Computed values

[HSE06 hybrid DFT] ordered Hf0.5Zr0.5O2 (Pc), W–Sr defect pair (W_Hf–Sr_Hf), ordered alloy: metastable donor level (+1/0) above E_v = 0.78 eV, metastable donor level (+1/0) below E_c = 4.80 eV, metastable transition level (-3/-4) above E_v = 5.22 eV, metastable transition level (-3/-4) below E_c = 0.37 eV
[r2SCAN meta-GGA] zinc-blende CdTe (F-43m), Na on Cd's site next to Na on Cd's site (remark: a lower state of Na_Cd–Na_Cd(0) may be missing): metastable acceptor level (0/-1) above E_v = 0.41 eV
[r2SCAN meta-GGA] zinc-blende GaAs (F-43m), B on Ga's site next to a vacancy of As (remark: B_Ga–v_As can rearrange into a lower defect): metastable triple donor level (+3/+2) above E_v = 0.05 eV, metastable donor level (+1/0) above E_v = 0.71 eV
[PBE0] ferroelectric orthorhombic hafnium(IV) oxide, Hf-site Ta (remark: some electrons of Ta_Hf(-3) may be the host's own): metastable triple acceptor level (-2/-3) above E_v = 5.66 eV
[HSE06 hybrid DFT] β-gallium sesquioxide (C2/m), Ge–F defect pair (Ge_Ga–F_O): metastable double donor level (+2/+1) above E_v = 3.92 eV, metastable double donor level (+2/+1) below E_c = 0.26 eV, metastable donor level (+1/0) above E_v = 3.44 eV, metastable donor level (+1/0) below E_c = 0.74 eV
[HSE06 hybrid DFT] alpha-gallium mononitride, vacancy–C defect pair (Va_N–C_Ga) (remark: C_Ga–v_N can rearrange into a lower defect): metastable transition level (+4/+3) above E_v = 0.59 eV, metastable transition level (+4/+3) below E_c = 2.61 eV, metastable triple donor level (+3/+2) above E_v = 0.37 eV, metastable triple donor level (+3/+2) below E_c = 2.83 eV
[HSE06 hybrid DFT] InGaZnO4 (P2/m), Li on Zn's site next to a vacancy of Ga, an ordered alloy (remark: the host may rearrange around Li_Zn–v_Ga(-1); Li_Zn–v_Ga can rearrange into a lower defect): metastable double acceptor level (-1/-2) above E_v = 2.27 eV, metastable double acceptor level (-1/-2) below E_c = 0.71 eV
[HSE06 hybrid DFT] hexagonal La2O3 (P-3m1), N on O's site (remark: the host may rearrange around N_O(+7); N_O(+7) may not be converged): metastable transition level (+7/+6) above E_v = 0.89 eV, metastable transition level (+7/+6) below E_c = 4.42 eV